the ZnMn$_{2}$F$_{6}$ (001) surface (space group P4$_{2}$/mnm, #136) (a half layer of ZnF$_{2}$ termination above MnF$_{2}$) was studied in r2SCAN+U, where its moment within spheres of topmost atoms (Mn) equals 4.06 μB. Within r²SCAN, the UFeGa$_{5}$ (001) surface (space group P4/mmm, #123) (a half layer of Fe termination above 2 Ga) is found to have a moment within spheres of topmost atoms (Fe) of 2.65 μB and a moment within spheres of topmost atoms (U) of 2.21 μB. Within r²SCAN, the Co$_{2}$Ni (100) surface (space group Cmcm, #63) (a half layer of Ni termination above Co) is found to have a moment within spheres of topmost atoms (Ni) of 0.84 μB and a moment within spheres of topmost atoms (Co) of 2.04 μB. the SmMn$_{2}$Si$_{2}$ (103) surface (space group I4/mmm, #139) (Mn termination above Si) was studied in r²SCAN (remark: 4f moments left out), where its moment within spheres of topmost atoms (Mn) equals 3.83 μB. Within r²SCAN, the olivine Mn$_{2}$GeS$_{4}$ (110) surface (2 S termination above GeS$_{2}$) is found to have a moment within spheres of topmost atoms (Mn) of 4.21 μB. the MnPt$_{3}$O$_{8}$ (0001) surface (space group R-3m, #166) (4 O termination above MnPt$_{3}$) was studied in r2SCAN+rVV10, where its moment within spheres of topmost atoms (Mn) equals 2.64 μB. Within r2SCAN+U, the (110) surface of BaCoF5 (space group P212121) (ending in half a plane of F over F, F, 2 F and BaCoF2) is found to have a moment within spheres of topmost atoms (Co) of 3.02 μB. the Ca$_{2}$CuF$_{8}$ (010) surface (space group C2/m, #12) (2 F termination above Ca$_{2}$CuF$_{4}$) was studied in r²SCAN, where its moment within spheres of topmost atoms (Cu) equals 0.56 μB.